DFT results

compound  symmetry  case  method  remark  average electron effective mass [m_0]
C14H14Cl2CoN4  P21  -  r²SCAN+rVV10  -  22.00
ordered InSe0.5S0.5  -  two-dimensional structure  r²SCAN  -  0.23
Rb6TeO6  R-3  -  r²SCAN  -  0.46
LiCo2F6  P42nm  -  r²SCAN+U  -  36.00
C13H15NO4S  P21  -  r²SCAN+rVV10  -  4.60
KLiHgTe2  I-4m2  -  LDA  -  0.07
C13H13CuN3O3  P21  -  r²SCAN+rVV10  -  4.00
Cd3Zn2Se2Te3  R3m  sheared by +6.75% between the [1-100] and [0001] axes  GGA-PBEsol  doubtful: the gap is so narrow that the bands may be inverted  0.06
FrPt2Se3  R-3m  -  r²SCAN+rVV10  -  0.43
Al(SH)S  Cmc21  -  r²SCAN+rVV10  -  0.42
CH4N2Se  P21212  pressurized to 3 GPa  N12  -  1.26
Sr2CrBr6  P21/c  -  r²SCAN+U+rVV10  -  14.00
Sr2Ca2SbBiO  I4mm  -  r²SCAN  -  0.21
Ga4SiGe3Te4  Cm  -  r²SCAN+rVV10  doubtful  0.23
RbCoCl3  P63/mmc  -  r²SCAN+U+rVV10  -  36.00
Li2MgPuSe4  P2/m  -  r²SCAN  -  10.00